| compound | space group | functional | density [g/cm³] | energy above competing phases [meV/atom] |
|---|---|---|---|---|
| LiZnP | F-43m | LAK | 3.58 | -122 |